Calculated properties

With r2SCAN, we obtain for orthorhombic TmSnGe (space group Cmcm, #63) a single-crystal elastic constant C44 of 44.1 GPa, a single-crystal elastic constant C55 of 76.5 GPa and a single-crystal elastic constant C66 of 49.6 GPa.

Calculations on BaCuTe2O7 (space group Ama2) with r2SCAN and HSE06 yield a single-crystal elastic constant C44 of 27.8 GPa, a single-crystal elastic constant C55 of 65.4 GPa and a single-crystal elastic constant C66 of 33.3 GPa.